Formula, Symmetry, Case, expt., Functional, Remark, Result
Na5CuN2, I4/mmm, -0.5% uniaxial strain along [001], -, r2SCAN, -, lattice parameter a 6.714 Å; c-axis lattice parameter 8.124 Å; density 1.873 g/cm³; mean NN distance 2.158 Å; shortest bond length from Na to its first coordination sphere 2.223 Å; longest Na–neighbour distance in the first coordination sphere 2.381 Å
(NO2)PF6, Cmmm, -, -, r2SCAN+rVV10, -, nearest-neighbour bond length d(N–O) 1.11 Å; nearest-neighbour bond length d(P–F) 1.61 Å
Cs3In2F9, P-3m1, -, -, r2SCAN shifted to the HSE06 gap, -, long-wavelength index of refraction 1.50; electronic part of the relative permittivity (εel) 2.25; refractive index n (λ = 589 nm) 1.51; long-wavelength Δn 0.002; double refraction for 589 nm light 0.003; Abbe number 75
BaSr2MgSi2O8, P-3m1, Sr vacancy, -, r2SCAN with HSE06 band edges, further charges may be stable, "zero-phonon line energy E_ZPL for capture of an electron by the defect with charge -1 4.99 eV; structural relaxation energy after a defect of charge -1 captures an electron 1.59 eV; average phonon energy ⟨ħω⟩ for electron trapping at a defect of charge -1 69 meV; Huang–Rhys factor S (lower bound, electron capture, q = -1) 22.9; classical barrier for nonradiative electron capture in the -1 charge state 1.82 eV; PL peak position for radiative electron capture by the -1 charge state 3.40 eV"
(Hf0.59Ti0.31Si0.1)O2 glass, -, -, -, r2SCAN+rVV10, a learned potential made the glass; this method failed its lab check; its conductivities tend to be low, Allen–Feldman κ at 600 K 0.988 W/m·K
ScI3, R-3, -, -, r2SCAN+rVV10, -, mean phonon frequency ⟨ω⟩ for Sc atoms 191 cm⁻¹; mean phonon frequency ⟨ω⟩ for I atoms 81 cm⁻¹
Sr2P2O7, Pnma, -, "Sr2P2O7 (α, Pna21): density 3.65 g/cm³ (X-ray)", r2SCAN, -, distance to the convex hull 0.0 meV/atom; E_coh per atom 5.77 eV per atom; density 3.65 g/cm³
Ni2TaIn, P4/mmm, -, -, r2SCAN, -, average Bader charge of Ni -0.71 e; average Bader charge of Ta 1.24 e; average Bader charge of In 0.19 e
C13H9FN2O4, P21, -, -, r2SCAN+rVV10, -, EFG Vzz (F) 28.2 ×10²¹ V/m²; electric field gradient asymmetry η at the fluorine nucleus 0.05
B20 NiSi, -, "Sn on the Si site, 25% Sn doping", -, r2SCAN, -, electronic density of states near the Fermi level (within about 0.4 eV) 0.396 states/eV per atom
MnFe14Ga, Cmmm, -, -, r2SCAN, -, resistivity–mean free path product along the worst axis 13.9 ×10⁻¹⁶ Ω m²; degree of spin polarization of the current 63 %
Ge3N4, P31c, -, -, GW (G₀W₀@r2SCAN), -, calculated energy band gap 4.09 eV